Simulation summary

With r2SCAN, we obtain for aluminum tantalate (Pnc2) (at 600 kelvin) a frequency below which heat is carried (50%) of 76 cm-1 and a frequency below which heat is carried (90%) of 348 cm-1.
With rev-vdW-DF2, we obtain for Tl2SrTe2 (R-3m) a density of 6.80 g/cm³ and an energy above competing phases of 26 meV/atom.
With r2SCAN, we obtain for Cr5SiB2 (I4/mcm) a mean Bader basin volume (Cr) of 10.0 Å³, a mean Bader basin volume (Si) of 15.1 Å³ and a mean Bader basin volume (B) of 9.3 Å³.
With r2SCAN, we obtain for NiRh5Al4 (P4/mmm) a magnetic moment of 0.2 μB per atom.
With PBEsol, we obtain for YScIn2N4 (I4/mmm) (pressure: 8 GPa) a lowest optical phonon at the zone centre (negative if imaginary) of 110.2 cm⁻¹.
With PBEsol, we obtain for F substituting for O (next to 2 Cd, 1 Ga and 1 In) in CdInGaO4 (Cm) (1 in 16) a substitution energy of -0.7 eV.
Calculations on a freestanding sheet of SbBO3 (P-1) (1-layer-thick film) with PET-OMat-S+D3(BJ) (machine-learned potential) yield a cleavage energy of 0.4 J/m².
Calculations on NdAuSn (P63/mmc) with r2SCAN yield an elastic constant (C11) of 158 GPa, an elastic constant (C12) of 85.9 GPa, an elastic constant (C13) of 50.0 GPa, an elastic constant (C33) of 84.0 GPa and an elastic constant (C44) of 34.8 GPa.
Calculations on TaPd6In (P4/mmm) with r2SCAN yield a field gradient Vzz (In) of 1.65 ×10²¹ V/m², a field gradient's asymmetry (In) of 0.00, a quadrupole coupling size (In) of 30.8 MHz and a highest NQR line (In) of 5.13 MHz.
With r2SCAN, we obtain for Cu4ZnSi (Cmcm) a reflectance (450 nm) of 63 %, a reflectance (550 nm) of 64 %, a reflectance (633 nm) of 72 % and a reflectance (650 nm) of 74 %.
Calculations on Mn3Co4Sn (P4/mmm) with SOGGA yield a volume of 12 Å³ per atom.
With EV93, we obtain for cadmium nitride (P-3m1) (fixed Ca3N2 cell) a density of states within about 0.2 eV of the Fermi level of 0.110 states/eV per atom.
Calculations on TiFe2Ga5 (I4/mmm) with r2SCAN yield a density of states within about 0.2 eV of the Fermi level of 0.387 states/eV per atom, a spin polarisation near the Fermi level of -9.10 % and a largest spin moment on one atom of 2.604 μB.
Calculations on Sr2Fe2As2N (C2/m) with r2SCAN yield an elastic Debye temperature of 359.2 K.
Calculations on CmCuZnP2 (P3m1) with r2SCAN yield a mean Bader basin volume (Cm) of 19.3 Å³, a mean Bader basin volume (Cu) of 13.7 Å³, a mean Bader basin volume (Zn) of 13.1 Å³ and a mean Bader basin volume (P) of 22.3 Å³.
Calculations on amorphous La49Si45Ti6 oxide with r2SCAN (remark: a learned potential made the glass) yield a formation energy of -3.370 eV/atom.